Calculated properties

orthorhombic MgFeCrO4 (space group Imma, orthorhombic) / spin-polarised G0W0 from HSE06 (with r2SCAN+U's spin-orbit coupling added) / CBM spin splitting (G0W0+SOC, HSE06 starting point): 1.95 eV / fundamental gap from one-shot GW on top of HSE06 including spin–orbit effects: 3.63 eV / offset of the lowest unoccupied d level above the conduction band edge from HSE06-based G₀W₀ including spin-orbit coupling: 0.00 eV